Calculated properties

Q: What does r²SCAN+rVV10 give for FrMg4P3 (space group P4/mmm)?
A: The formation energy from the elements is -0.80 eV per atom.

Task: estimate the r2SCAN result for B1 In1 Pd8 (space group No. 148).
Answer: formation energy from the elements -0.33 eV per atom

Task: estimate the r2SCAN result for Ga5 O4 Ru1 (space group No. 2).
Answer: formation energy from the elements -1.40 eV per atom

Task: estimate the r2SCAN result for Ta4PtP (space group P4/mcc).
Answer: formation energy from the elements -0.57 eV per atom

Task: estimate the r²SCAN+rVV10 result for C6H16Br4Cu2N2 (space group No. 14).
Answer: formation energy from the elements -0.30 eV per atom

Q: What does r2SCAN give for Ga1 Mn3 (space group No. 99)?
A: The formation energy from the elements is -0.12 eV per atom.

Q: What does PBEsol give for Cr2GeC MAX phase (space group No. 194)?
A: The formation energy from the elements is -0.16 eV per atom.

Q: What does PBEsol give for Al1 Fe2 Ni1 (space group No. 216)?
A: The formation energy from the elements is -0.28 eV per atom.

Q: What does MACE-MPA-0 (machine-learned potential) give for PbTiO3 (space group P21/m)?
A: The formation energy from the elements is -2.48 eV per atom.
In the lab, PbTiO3 (tetragonal, P4mm) shows a formation enthalpy of -1145.2 kJ/mol (298 K).

Task: estimate the r2SCAN result for Ga2 Ir1 Mg1 Sr2 (space group No. 72).
Answer: formation energy from the elements -0.43 eV per atom

Task: estimate the r²SCAN+rVV10 result for As1 Cs1 Li2 (space group No. 59).
Answer: formation energy from the elements -0.72 eV per atom

Q: What does BLYP give for Fe1 O3 Tm1 (space group No. 62)?
A: The formation energy from the elements is -2.56 eV per atom.

Q: What does SevenNet-0 (machine-learned potential) give for Hf3 In1 (space group No. 194)?
A: The formation energy from the elements is -0.13 eV per atom.

Task: estimate the r2SCAN result for Al1 In2 Mg1 Sr1 (space group No. 119).
Answer: formation energy from the elements -0.38 eV per atom

Task: estimate the r2SCAN result for In4 Li1 Mn1 S8 (space group No. 8).
Answer: formation energy from the elements -0.88 eV per atom

Q: What does r²SCAN+rVV10 give for Al8 In3 Sb12 V1 (space group No. 1)?
A: The formation energy from the elements is -0.17 eV per atom.

Q: What does r2SCAN give for La1 Mg1 Mn1 Si2 (space group No. 119)?
A: The formation energy from the elements is -0.56 eV per atom.

Q: What does MACE-MPA-0 (machine-learned potential) give for Au1 In3 Ni1 (space group No. 10)?
A: The formation energy from the elements is -0.13 eV per atom.

Q: What does SevenNet-l3i5 (machine-learned potential) give for Ta4Nb7Mo (space group I4/mmm)?
A: The formation energy from the elements is -0.03 eV per atom.

Task: estimate the r2SCAN result for La2 Ni3 Sb4 Zn1 (space group No. 115).
Answer: formation energy from the elements -0.69 eV per atom

Q: What does r2SCAN give for Cd1 P2 (space group No. 33)?
A: The formation energy from the elements is -0.20 eV per atom.

Task: estimate the HSE06 result for Ba1 K2 O7 Ta2 (space group No. 139) (remark: doubtful: it includes the strain energy of another functional's geometry).
Answer: formation energy from the elements -2.84 eV per atom

Task: estimate the r2SCAN result for Nb6 Sn1 Zn1 (space group No. 65).
Answer: formation energy from the elements -0.11 eV per atom

Task: estimate the r²SCAN+rVV10 result for La5 Se4 Zn1 (space group No. 87).
Answer: formation energy from the elements -1.87 eV per atom